## tetragonal bismuth arsenate (BiAsO4) in I4_1/a
DFT-PBEsol results
lowest zone-center optical phonon frequency (negative if imaginary): 81.28 1/cm
isotropically averaged linear thermal expansion coefficient (TEC) at 300 K: 9.062 ppm/K
mode-averaged Grüneisen parameter at T = 300 K: 1.491
Cp(300 K): 116.64 J/(mol K)
entropy at 298.15 K: 132.30 J/(mol K)
measured: BiAsO4 (phase not stated): heat capacity = 121.12 J/(mol K) (298.15 K), standard entropy = 168.07 J/(mol K) (298.15 K)

## hexagonal molybdenum monoarsenide (MoAs) in P-6m2
PBEsol+DMFT results
Sommerfeld constant: 2.424 mJ/(mol K²)

## Zr2SiAsSe2 in P-4m2
r²SCAN+rVV10 results
hull distance: 41 meV per atom
cohesive energy Ec: 5.44 eV atom⁻¹
density of states at the Fermi level: 0.32 per eV per atom
band-structure Sommerfeld coefficient γ_band: 4.50 mJ/(mol K²)
calculated density: 6.48 g/cm3

## triclinic Re3TlSe4Cl2 in P-1
r²SCAN+rVV10 results
Cv(50 K): 73 J/(mol K)
Cv(100 K): 152 J/(mol K)
Cv(200 K): 215 J/(mol K)
Cv(298 K): 233 J/(mol K)
Cv(600 K): 245 J/(mol K)
Cv(1000 K): 248 J/(mol K)

## CsCoS2 in Immm
PBEsol+DMFT results
Sommerfeld constant: 22.464 mJ/(mol K²)

## ZrTiFe4 in F-43m
DFT-r2SCAN results
hull distance: 0.0 meV per atom
cohesive energy Ec: 5.05 eV atom⁻¹
density of states at the Fermi level: 0.66 per eV per atom
band-structure Sommerfeld coefficient γ_band: 9.30 mJ/(mol K²)
calculated density: 7.11 g/cm3

## Zr5ZnAs3 in P63/mcm
DFT-r2SCAN results
hull distance: 83 meV per atom
cohesive energy Ec: 5.26 eV atom⁻¹
density of states at the Fermi level: 0.39 per eV per atom
band-structure Sommerfeld coefficient γ_band: 8.28 mJ/(mol K²)
calculated density: 7.45 g/cm3

## chalcopyrite beryllium silicon nitride (BeSiN2)
DFT-r2SCAN results
lowest zone-center optical phonon frequency (negative if imaginary): 457.1 1/cm
isotropically averaged linear thermal expansion coefficient (TEC) at 300 K: 3.086 ppm/K
mode-averaged Grüneisen parameter at T = 300 K: 0.870
Cp(300 K): 50.56 J/(mol K)
entropy at 298.15 K: 28.156 J/(mol K)

## orthorhombic InNaBr4 in P2_12_12_1
r²SCAN+rVV10 results
vibrational entropy at 50 K: 66.6 J/(mol K)
vibrational entropy at 100 K: 138.0 J/(mol K)
vibrational entropy at 200 K: 229.2 J/(mol K)
vibrational entropy at 298 K: 286.2 J/(mol K)
vibrational entropy at 600 K: 388.8 J/(mol K)
vibrational entropy at 1000 K: 465.0 J/(mol K)

## AuSn4 with Ni substituted for 2 of the 4 Au atoms
DFT-r2SCAN results
relative formation volume: -3.09 %
ΔfH: -0.0900 eV/atom
formation energy relative to competing phases: 0.019 eV/atom

## A15 Mo3Pt in Pm-3n
PBEsol+DMFT results
Sommerfeld constant: 11.468 mJ/(mol K²)

## tetragonal Pd2LaGeP in I4mm
DFT-r2SCAN results
hull distance: 42 meV per atom
cohesive energy Ec: 4.88 eV atom⁻¹
density of states at the Fermi level: 0.38 per eV per atom
band-structure Sommerfeld coefficient γ_band: 4.50 mJ/(mol K²)
calculated density: 8.16 g/cm3

## monoclinic Rh2Mn2Ba2As3P in C2, at a pressure of 3 GPa
PBEsol+DMFT results
Sommerfeld constant: 23.80 mJ/(mol K²)

## orthorhombic GaCu3Sr4 in Pmm2
DFT-r2SCAN results
hull distance: 55 meV per atom
cohesive energy Ec: 2.84 eV atom⁻¹
density of states at the Fermi level: 0.73 per eV per atom
band-structure Sommerfeld coefficient γ_band: 13.76 mJ/(mol K²)
calculated density: 4.37 g/cm3

## cubic Cu7P in Fm-3m
DFT-r2SCAN results
hull distance: 74 meV per atom
cohesive energy Ec: 3.80 eV atom⁻¹
density of states at the Fermi level: 0.26 per eV per atom
band-structure Sommerfeld coefficient γ_band: 4.96 mJ/(mol K²)
calculated density: 8.52 g/cm3

## calcite-type indium borate (InBO3), element: O
r²SCAN, harmonic results
upper edge divided by lower edge of the lowest-frequency gap in the r2SCAN phonon spectrum (set to 1 without a gap): 1.07
r2SCAN zero-point vibrational energy: 97.4 meV per atom
DFT (r2SCAN) vibrational entropy at T = 298 K: 76.5 J/(mol K)
average vibrational frequency of O (r2SCAN): 515 1/cm
r²SCAN average force constant of oxygen: 337 N/m
1D u_rms(O) at 0 K (r2SCAN): 0.0542 Å

## monoclinic Y5CaSe6 in C2/m
DFT-r2SCAN results
hull distance: 10 meV per atom
cohesive energy Ec: 5.21 eV atom⁻¹
density of states at the Fermi level: 0.42 per eV per atom
band-structure Sommerfeld coefficient γ_band: 12.0 mJ/(mol K²)
calculated density: 5.50 g/cm3

## Pt4NiCu3 in P4/mmm
PBEsol+DMFT results
Sommerfeld constant: 35.712 mJ/(mol K²)

## tetragonal InZnTiHf in P4mm
PBEsol+DMFT results
Sommerfeld constant: 12.324 mJ/(mol K²)

## Sc2PtSi3 in Fmmm
r²SCAN, quasi-harmonic to first order, at constant pressure, with the electrons' part, if any results
heat capacity at constant pressure at 300 K (r2SCAN): 135.6 J/(mol K)

## orthorhombic Rh4RuV3 in Amm2
DFT-r2SCAN results
hull distance: 32 meV per atom
cohesive energy Ec: 5.63 eV atom⁻¹
density of states at the Fermi level: 0.76 per eV per atom
band-structure Sommerfeld coefficient γ_band: 14.40 mJ/(mol K²)
calculated density: 10.25 g/cm3

## hexagonal InFeO3
harmonic phonons (r²SCAN+U, with PBEsol+U's Born charges) results
lowest phonon frequency ω_min in r2SCAN+U (negative if imaginary, otherwise set to 0): 0 1/cm
phonon ω_max (r2SCAN+U): 661 1/cm
centroid of the r2SCAN+U phonon DOS: 346 1/cm
r2SCAN+U top-to-bottom frequency ratio of the first phonon gap (1 if gapless): 1
E_ZPE (r²SCAN+U): 64.4 meV per atom
r2SCAN+U vibrational entropy S_vib at 298 K: 95.0 J/(mol K)

## monoclinic AlPt6Ni5 in C2/m
DFT-r2SCAN results
hull distance: 5 meV per atom
cohesive energy Ec: 5.40 eV atom⁻¹
density of states at the Fermi level: 0.74 per eV per atom
band-structure Sommerfeld coefficient γ_band: 21.0 mJ/(mol K²)
calculated density: 15.53 g/cm3
formation energy with SOC: -0.307 eV atom⁻¹

## MgMn2O4 in I41/a
r²SCAN+U results
vibrational entropy at 50 K: 3.5 J/(mol K)
vibrational entropy at 100 K: 18.9 J/(mol K)
vibrational entropy at 200 K: 66.5 J/(mol K)
vibrational entropy at 298 K: 112.7 J/(mol K)
vibrational entropy at 600 K: 216.3 J/(mol K)
vibrational entropy at 1000 K: 301.7 J/(mol K)